DFT results

At the r2SCAN+rVV10 with HSE06 band edges level, the P self-interstitial in Ca2 P2 Sr1 (space group P-3m1) (remark: further charges may be stable) shows an unpaired-electron count n_unp at a net charge of +3 of 0.00, an unpaired-electron count n_unp at a net charge of +2 of 1, an unpaired-electron count n_unp at a net charge of +1 of 0.00, an unpaired-electron count n_unp at a net charge of -1 of 0.00, an unpaired-electron count n_unp at a net charge of -2 of 1 and an unpaired-electron count n_unp at a net charge of -3 of 0.00.
According to r2SCAN+rVV10 with HSE06 band edges, C vacancy in C6H4CsNO3 (space group P21/c) (site 4e at 0.49 0.0 0.66) (remark: further charges may be stable) has an unpaired-electron count n_unp at a net charge of +1 of 1 and an unpaired-electron count n_unp at a net charge of 0 of 0.00.
According to r2SCAN with HSE06 band edges, a substitutional Ti impurity at the Ta site in Ag1 O3 Ta1 (space group R-3c) (remark: further charges may be stable) has an unpaired-electron count n_unp at a net charge of -1 of 0.00 and an unpaired-electron count n_unp at a net charge of -2 of 1.
At the r2SCAN with HSE06 band edges level, a substitutional P impurity at the Si site in Cu2 Se3 Si1 (space group Cc) shows an unpaired-electron count n_unp at a net charge of +1 of 0.00, an unpaired-electron count n_unp at a net charge of 0 of 1 and an unpaired-electron count n_unp at a net charge of -1 of 0.00.
At the r2SCAN with HSE06 band edges level, a substitutional Li impurity at the Mg site in 1:2 ordered perovskite Ba3MgNb2O9 shows an unpaired-electron count n_unp at a net charge of +2 of 1, an unpaired-electron count n_unp at a net charge of +1 of 0.00 and an unpaired-electron count n_unp at a net charge of -1 of 0.00.
According to r2SCAN with HSE06 band edges, Al on Si's site in 10H-SiC (space group P3m1) (site 1b at 1/3 2/3 0.1) (remark: further charges may be stable) has an unpaired-electron count n_unp at a net charge of 0 of 1 and an unpaired-electron count n_unp at a net charge of -1 of 0.00.
According to r2SCAN with HSE06 band edges, a substitutional N impurity at the O site in Ca1 O11 P4 (space group Cmce) (site 16g at 0.1 0.01 0.27) has an unpaired-electron count n_unp at a net charge of 0 of 1 and an unpaired-electron count n_unp at a net charge of -1 of 0.00.
According to r2SCAN+rVV10 with HSE06 band edges, a Mg-on-Sn antisite defect in ordered Mg0.5Hg0.5SnP2 (space group I-4) (site 2d at 0 0.5 0.75) (remark: further charges may be stable) has an unpaired-electron count n_unp at a net charge of -1 of 1 and an unpaired-electron count n_unp at a net charge of -2 of 0.00.
At the r2SCAN with HSE06 band edges level, a vanadium-on-Ca antisite defect in Ca1 O6 V2 (space group C2/m) shows an unpaired-electron count n_unp at a net charge of +3 of 0.00, an unpaired-electron count n_unp at a net charge of +2 of 1, an unpaired-electron count n_unp at a net charge of +1 of 2, an unpaired-electron count n_unp at a net charge of 0 of 3 and an unpaired-electron count n_unp at a net charge of -1 of 4.
According to r2SCAN with HSE06 band edges, an O-on-Sb antisite defect in La3 O3 Sb1 (space group C2/m) has an unpaired-electron count n_unp at a net charge of +1 of 0.00, an unpaired-electron count n_unp at a net charge of 0 of 1 and an unpaired-electron count n_unp at a net charge of -1 of 0.00.
At the r2SCAN with HSE06 band edges level, a substitutional Li impurity at the Sr site in Al1 Ga1 S4 Sr1 (space group P4/nbm) (remark: further charges may be stable) shows an unpaired-electron count n_unp at a net charge of +1 of 0.00, an unpaired-electron count n_unp at a net charge of 0 of 1 and an unpaired-electron count n_unp at a net charge of -1 of 0.00.
According to r2SCAN with HSE06 band edges, the Ge self-interstitial in Ag1 Al1 Ge2 O6 (space group C2/c) (remark: further charges may be stable) has an unpaired-electron count n_unp at a net charge of +2 of 0.00, an unpaired-electron count n_unp at a net charge of +1 of 1 and an unpaired-electron count n_unp at a net charge of 0 of 2.
According to r2SCAN with HSE06 band edges, an O-site vacancy in O9 Pb3 Ti2 Zr1 (space group Pmm2) (site 1d at 0.5 0.5 0.11) has an unpaired-electron count n_unp at a net charge of +2 of 0.00 and an unpaired-electron count n_unp at a net charge of +1 of 1.
At the r2SCAN with HSE06 band edges level, a substitutional F impurity at the S site in laurite (RuS2) shows an unpaired-electron count n_unp at a net charge of +1 of 0.00 and an unpaired-electron count n_unp at a net charge of 0 of 1.
According to r2SCAN with HSE06 band edges, Ti on Al's site in Ca3Al2Si3O12 (space group Ia-3d) has an unpaired-electron count n_unp at a net charge of +1 of 0.00, an unpaired-electron count n_unp at a net charge of 0 of 1 and an unpaired-electron count n_unp at a net charge of -1 of 2.
At the r2SCAN with HSE06 band edges level, a substitutional Al impurity at the Si site in Ba4 Mg1 N6 Si2 (space group Fddd) (remark: further charges may be stable) shows an unpaired-electron count n_unp at a net charge of 0 of 1 and an unpaired-electron count n_unp at a net charge of -1 of 0.00.
According to r2SCAN with HSE06 band edges, Ca vacancy in Ca3AlN3 (space group P21/c) (site 4e at 0.35 0.72 0.8) has an unpaired-electron count n_unp at a net charge of -1 of 1 and an unpaired-electron count n_unp at a net charge of -2 of 0.00.
At the r2SCAN with HSE06 band edges level, Mo on Ti's site in anatase TiO2 (space group I41/amd) (remark: further charges may be stable) shows an unpaired-electron count n_unp at a net charge of +2 of 0.00, an unpaired-electron count n_unp at a net charge of +1 of 1 and an unpaired-electron count n_unp at a net charge of 0 of 0.00.
According to r2SCAN with HSE06 band edges, As on Se's site in Hf2N2Se (space group P63/mmc) has an unpaired-electron count n_unp at a net charge of +1 of 0.00, an unpaired-electron count n_unp at a net charge of 0 of 1 and an unpaired-electron count n_unp at a net charge of -1 of 0.00.
At the r2SCAN with HSE06 band edges level, N on O's site in Ag2Zr(SeO3)2F2 (space group Cmce) (site 8f at 0 0.24 0.92) shows an unpaired-electron count n_unp at a net charge of 0 of 1 and an unpaired-electron count n_unp at a net charge of -1 of 0.00.
At the r2SCAN+rVV10 with HSE06 band edges level, a Zn-site vacancy in ordered Mg0.5Zn0.5Se (space group Pna21) (remark: further charges may be stable) shows an unpaired-electron count n_unp at a net charge of +2 of 0.00, an unpaired-electron count n_unp at a net charge of -1 of 1 and an unpaired-electron count n_unp at a net charge of -2 of 0.00.
According to r2SCAN+rVV10 with HSE06 band edges, a substitutional Mn impurity at the Mg site in Cl2 H6 Mg1 N2 (space group C2/m) (remark: The perfect crystal gains by a distortion that a defect or a carrier set off in another calculation, so it is probably unstable at 0 K, and these numbers are for the undistorted form) has an unpaired-electron count n_unp at a net charge of +2 of 3, an unpaired-electron count n_unp at a net charge of +1 of 4 and an unpaired-electron count n_unp at a net charge of 0 of 5.
According to r2SCAN with HSE06 band edges, Eu on Y's site in YAB (YAl3(BO3)4) (space group R32) has an unpaired-electron count n_unp at a net charge of 0 of 6 and an unpaired-electron count n_unp at a net charge of -1 of 7.
At the r2SCAN with HSE06 band edges level, Ti on Al's site in Al4TiO8 (space group C2/m) (site 4i at 0.24 0 0.63) (remark: further charges may be stable; Its formation energy is below zero at every Fermi level, so either the crystal takes up this defect in bulk, or a competing phase that would limit it isn't listed) shows an unpaired-electron count n_unp at a net charge of +1 of 0.00 and an unpaired-electron count n_unp at a net charge of 0 of 1.
At the r2SCAN+rVV10 with HSE06 band edges level, a substitutional Al impurity at the Te site in O2 Te1 (space group C2/c) (remark: further charges may be stable) shows an unpaired-electron count n_unp at a net charge of 0 of 1 and an unpaired-electron count n_unp at a net charge of -1 of 0.00.
At the r2SCAN with HSE06 band edges level, C on N's site in NaLiB2N2H10 (space group P-1) (site 2i at 0.49 0.22 0.12) shows an unpaired-electron count n_unp at a net charge of +1 of 0.00, an unpaired-electron count n_unp at a net charge of 0 of 1 and an unpaired-electron count n_unp at a net charge of -1 of 0.00.
According to r2SCAN+rVV10 with HSE06 band edges, a substitutional Ba impurity at the Au site in Au3 Nb1 Te4 (space group P-43m) (remark: further charges may be stable) has an unpaired-electron count n_unp at a net charge of +1 of 0.00 and an unpaired-electron count n_unp at a net charge of 0 of 1.
According to r2SCAN with HSE06 band edges, a substitutional P impurity at the Si site in Cu2 S1 Si1 Te3 Zn1 (space group Cm) has an unpaired-electron count n_unp at a net charge of +1 of 0.00, an unpaired-electron count n_unp at a net charge of 0 of 1 and an unpaired-electron count n_unp at a net charge of -1 of 0.00.
At the r2SCAN with HSE06 band edges level, a substitutional N impurity at the O site in orthorhombic perovskite SrHfO3 (space group Pnma) (site 8d at 0.22 0.54 0.72) (remark: further charges may be stable) shows an unpaired-electron count n_unp at a net charge of +2 of 1, an unpaired-electron count n_unp at a net charge of 0 of 1 and an unpaired-electron count n_unp at a net charge of -1 of 0.00.
At the r2SCAN with HSE06 band edges level, the P self-interstitial in Na3As-type Li3P (remark: further charges may be stable) shows an unpaired-electron count n_unp at a net charge of +3 of 0.00, an unpaired-electron count n_unp at a net charge of +1 of 0.00, an unpaired-electron count n_unp at a net charge of 0 of 1 and an unpaired-electron count n_unp at a net charge of -1 of 0.00.
According to r2SCAN with HSE06 band edges, a substitutional Li impurity at the Sr site in Al1 Nb1 O6 Sr2 (space group Fm-3m) has an unpaired-electron count n_unp at a net charge of +1 of 0.00, an unpaired-electron count n_unp at a net charge of 0 of 1 and an unpaired-electron count n_unp at a net charge of -1 of 0.00.
At the r2SCAN with HSE06 band edges level, Ni on In's site in InAl7N8 (space group Cm) shows an unpaired-electron count n_unp at a net charge of +2 of 1, an unpaired-electron count n_unp at a net charge of +1 of 2, an unpaired-electron count n_unp at a net charge of 0 of 3 and an unpaired-electron count n_unp at a net charge of -1 of 2.